Calculated properties

Formula; Symmetry; Case; Theory; Remark; Result
Cd2PbSe2Te; P3m1, No. 156; -; r2SCAN meta-GGA; -; ΔH_f -0.57 eV atom⁻¹
RuLu6O12; R-3, No. 148; -; r2SCAN meta-GGA; -; "number of 5d electrons per lutetium atom in filled states 1.2; band center ε_5d − E_F of occupied Lu states -2.90 eV; number of 4f electrons per lutetium atom in filled states 14; band center ε_4f − E_F of occupied Lu states -1.91 eV; number of 4d electrons per ruthenium atom in filled states 5.4; band center ε_4d − E_F of occupied Ru states -4.37 eV"
B20 rhodium germanide; -; -; r2SCAN meta-GGA; -; net magnetic moment μ 0.00 μB per atom
Na3SiSe4; P21/c; S on Se's site, site 4e at 0.34 0.23 0.44, in the growth that favours it most; r2SCAN+rVV10 with HSE06 band edges; further charges may be stable; formation energy (E_F = E_g/2) 0.05 eV
Np2UNa3S6; C2/m, No. 12; -; r2SCAN meta-GGA; -; "magnitude of the U spin magnetic moment with spin-orbit coupling 2.36 μB; magnitude of the Np spin magnetic moment with spin-orbit coupling 3.50 μB"
HoRbO2; R-3m, No. 166; -; r2SCAN meta-GGA; -; "mean Bader basin volume V_Bader of Rb 22.6 Å^3; mean Bader basin volume V_Bader of Ho 13.5 Å^3; mean Bader basin volume V_Bader of O 15.6 Å^3"
C4Cl6Ge2O4Ru; P2_1/c, No. 14; P = 3 GPa; HSE06+D3; -; "longest O bond length in the first coordination shell 1.131 Å; volumetric change -17.80 %"
M-Ta3LiO8; -; Li antisite on the Ta site (Li_Ta), at (0.24, 0.09, 0.75), Wyckoff 8f; r2SCAN with HSE06 band edges; -; "(+4/+3) level relative to the valence band maximum 0.23 eV; (+4/+3) level's depth below the conduction band minimum 4.71 eV; (+3/+1) level relative to the valence band maximum 1.32 eV; (+3/+1) level's depth below the conduction band minimum 3.62 eV; (-1/-2) level relative to the valence band maximum 1.99 eV; (-1/-2) level's depth below the conduction band minimum 2.95 eV"